r2SCAN meta-GGA predicts that Fe1 Ge3 Mn4 (2-1-12) (P-31m, #162) has a work function of 4.3 eV.

GGA-PBEsol gives Cu2 Mg1 Si2 (102) (I4/mmm, #139) a work function of 4.3 eV.

r2SCAN meta-GGA gives Cs1 Ir2 Si2 (001) (I4/mmm, #139) a work function of 1.0 eV.

In experiments on MoN (phase not stated), the work function is 5.33 eV (capacitor top electrode material). r2SCAN meta-GGA gives δ-molybdenum mononitride (0001) (P6<sub>3</sub>mc, #186) (terminated by a half layer of N, with 4 Mo beneath) a work function of 5.3 eV.